Simulation summary

## trigonal Ac2O3 [P-3m1, No. 164], (01-11) surface plane
r2SCAN results
depth of the valence band maximum below the vacuum level in semilocal DFT: 4.89 eV
depth of the conduction band minimum below the vacuum level in semilocal DFT: 0.81 eV

## tetragonal TiNb4C4 [I4/m, No. 87], uniaxial strain ε = +2% along [110]
optB86b-vdW results
D(E) averaged from about 0.2 eV below to about 0.2 eV above EF: 0.491 states/eV per atom

## monoclinic Ca4Ni3CoSi8O24 [P2, No. 3]
r²SCAN+U results
hole effective mass along a: 28 m_e
hole effective mass perpendicular to the ab plane: 36 m_e

## monoclinic CaNi4Ga8 [C2/m, No. 12], Cd(Ga) center (site 3 of 4), on 1 of 16 sublattice sites
HISS results
D(E) averaged from about 0.4 eV below to about 0.4 eV above EF: 0.257 states/eV per atom

## Na4P3 [Cmcm], at 300 K
r2SCAN results
median mean free path Λ of thermal energy carriers: 6.8 nm
median group velocity of heat-carrying phonons: 2.6 km s⁻¹
median lifetime of the phonons responsible for heat conduction: 2.7 ps

## orthorhombic Sc3BiSb2 [Immm, No. 71], 121Sb Mössbauer spectrum
r²SCAN+rVV10 results
Sb isomer shift relative to InSb: 1.33 mm/s
Sb quadrupole coupling constant: -0.30 mm/s
antimony electric field gradient (Vzz): 0.69 ×10²¹ V/m²
EFG asymmetry parameter η at the Sb site: 0.02

## cubic SrFe4Sb12 [Im-3, No. 204]
r2SCAN results
number of electrons in occupied 3d states per Fe atom: 7.0
iron 3d band centre (filled states only, Fermi level at zero): -1.77 eV
number of electrons in occupied 5s states per Sb atom: 1.7
antimony 5s band centre (filled states only, Fermi level at zero): -9.36 eV
number of electrons in occupied 5p states per Sb atom: 3.4
antimony 5p band centre (filled states only, Fermi level at zero): -3.12 eV

## layered perovskite Sr2RuO4
vdW-DF3-opt2 results
remark: in its own antiferromagnetic order
magnetic moment: 0.0 Bohr magnetons per atom

## triclinic TeS [P1, No. 1]
RPA@r²SCAN results
remark: doubtful: it includes the strain energy of another functional's geometry
E_form: 0.0 eV/atom

## monoclinic ZnV7O16 [Pm, No. 6]
r2SCAN results
surface energy weighted by Wulff facet area fractions: 0.60 J m⁻²
Wulff area fraction of the main facet family: 38 %
Wulff shape flatness: 1.41
crystal elongation from the Wulff construction: 1.03
energy of formation of a 5 nm nanocrystal: -2.433 eV/atom

## RhSn [P63/mmc]
r2SCAN results
unscreened intraband plasma energy: 6.32 eV
minimum Drude plasma frequency over polarization directions: 4.42 eV
lowest plasmon energy: 15.56 eV
localised surface plasmon Q factor (−ε1/ε2) for 633 nm light: 0.70
solar absorptance at zero transmittance: 38 %
visible light transmittance of a 10 nm film: 36 %

## monoclinic Ba3CaMo2O9 [C2, No. 5]
r²SCAN+U results
asymptotic Curie temperature: 4.8 K

## tetragonal WMnPt2 [P4/mmm, No. 123]
r2SCAN results
free-carrier plasma frequency: 4.34 eV
Fermi velocity vF (rms): 4.27 ×10⁵ m/s
resistivity–mean free path product (ρλ): 13.2 ×10⁻¹⁶ Ω m²
lowest plasma frequency ωp: 3.31 eV
largest principal plasma frequency: 4.78 eV
ρ0λ along the best axis: 11.8 ×10⁻¹⁶ Ω m²

## orthorhombic Sr2MgSnO5 [Cmc21, No. 36]
r2SCAN results
remark: signs depend on the cell's orientation
Pockels tensor component r33: 2.41 pm/V
Pockels tensor component r13: 1.30 pm/V
Pockels tensor component r42: -0.86 pm/V
Pockels tensor component r51: 0.30 pm/V
Pockels tensor component r23: 0.08 pm/V

## BaY2Ag3 [P4/mmm]
r2SCAN results
bulk modulus B: 51 GPa

## β-Si3N4 [P63/m], Si vacancy
HSE06 results
remark: v_Si can rearrange into a lower defect; shallow levels aren't counted
most positive stable charge state: 0 e

## cubic NiTe2 [Pa-3, No. 205]
r2SCAN results
11 component of the elastic stiffness tensor in Voigt notation: 113 GPa
12 component of the elastic stiffness tensor in Voigt notation: 18.5 GPa
44 component of the elastic stiffness tensor in Voigt notation: 43.7 GPa

## Si(110) (Fd-3m)/AlN(11-20) (P63mc) junction
r²SCAN+rVV10 with HSE06 band edges results
hole barrier from the film into the substrate: 2.91 eV
electron barrier from the substrate into the film: -1.62 eV
observed: the interface of Si with AlN: valence band offset 2.8 eV (in size, film, XPS), conduction band offset 2.3 eV (AlN's edge is the higher, film, evaluated from XPS band alignment)

## triclinic La(H2PO2)3 [P-1, No. 2], T = 300 K
r2SCAN results
upper cut-off frequency enclosing 50% of the integrated spectral thermal conductivity κ(ω): 37 1/cm

## rhombohedral BaSnF6 [R-3m, No. 166]
r2SCAN results
ratio of bulk to shear moduli (K/G): 2.26
longitudinal sound velocity: 4.21 km s⁻¹
transverse sound velocity: 2.22 km s⁻¹
Debye sound velocity vD: 2.48 km s⁻¹
θ_Debye: 299 K
minimum lattice thermal conductivity: 0.79 W/(m·K)

## rhombohedral La6RuPt2Pd [R3, No. 146], H(i)[0] center, 30-atom supercell
HISS results
D(E) averaged from about 0.4 eV below to about 0.4 eV above EF: 0.625 states/eV per atom

## tetragonal Sn4C3Ge [I-42m, No. 121]
r2SCAN results
E_form: 0.7 eV/atom

## tetragonal Ba3Sc2O5F2 [I4/mmm, No. 139], CB electrons
r²SCAN + SOC results
maximum power factor per unit relaxation time (PF/τ) for Seebeck magnitudes ≥ 100 μV/K at 300 K: 12 ×10¹⁰ W/(m K² s)

## tetragonal AgAuF4 [I4/mcm, No. 140], CB electrons
r²SCAN + SOC results
remark: The undoped crystal's own electrons and holes change the coefficient by 10 μV/K or more up to 10¹⁸ per cm³ at 900 K, and the second set's often at heavier doping and lower temperature too. Those values hang on the gap, and on giving electrons and holes the same relaxation time. r2SCAN usually makes a gap too narrow. HSE06 gives these bands a gap of 2.66 eV
S at carrier concentration 1e+18 cm⁻³ and T = 300 K: -630 uV/K
S at carrier concentration 1e+19 cm⁻³ and T = 300 K: -433 uV/K
S at carrier concentration 1e+20 cm⁻³ and T = 300 K: -247 uV/K
S at carrier concentration 1e+21 cm⁻³ and T = 300 K: -103 uV/K

## hexagonal Pd2Co3In3 [P-62m, No. 189], lattice fixed to that of Pd2Au3In3
rev-vdW-DF2 results
remark: doubtful
D(E) averaged from about 0.2 eV below to about 0.2 eV above EF: 1.094 states/eV per atom

## WSeTe/MoSe2 van der Waals heterostructure
r²SCAN+rVV10 with HSE06 band edges results
remark: this method failed a lab check: barrier for holes
hole barrier from the bottom layer into the top layer: -0.872 eV

## orthorhombic Yb3Ir3Ga8 [Immm, No. 71]
r2SCAN results
worst-axis ρ0λ: 28.0 ×10⁻¹⁶ Ω m²
charge-current spin polarization Pj: 15 %

## tetragonal HfTa2N [P4/nmm, No. 129]
r2SCAN results
mean Bader charge on hafnium atoms: 1.83 e
mean Bader charge on tantalum atoms: 0.07 e
mean Bader charge on nitrogen atoms: -1.97 e

## tetragonal AgCuHgSnTe4 [I-4, No. 82]
r²SCAN+rVV10 results
first moment of the normalized silver partial phonon density of states: 82 1/cm
first moment of the normalized copper partial phonon density of states: 128 1/cm
first moment of the normalized mercury partial phonon density of states: 57 1/cm
first moment of the normalized tin partial phonon density of states: 126 1/cm
first moment of the normalized tellurium partial phonon density of states: 110 1/cm

## V2Pd3 [I4/mmm], (103) surface, ending in half a plane of Pd over V, Pd and Pd
r2SCAN results
E_surf: 1.9 J m⁻²

## monoclinic Cu3ZnF8 [Cm, No. 8]
r²SCAN+U results
calculated bandgap energy: 2.6 eV

## rhombohedral SrHgS2O8 [R-3, No. 148]
PBEsol results
stiffness matrix element C33: 68.12 GPa
stiffness matrix element C44: 17.58 GPa
Poisson's ratio from the Hill-averaged bulk and shear moduli: 0.357
aggregate compressional wave velocity VP: 4.072 km s⁻¹
polycrystalline transverse sound velocity: 1.919 km s⁻¹
ΘD (elastic): 275.4 K